Computed values

crystal	method	E_coh (AFQMC) [eV atom⁻¹]	relative correlation contribution to the cohesive energy [%]	experiment
NaCl-type barium monotelluride	AFQMC on cohesion (with the RPA's size correction)	4.232	28	cohesive energy = 707 kJ/mol, or 3.66 eV per atom (heats of formation)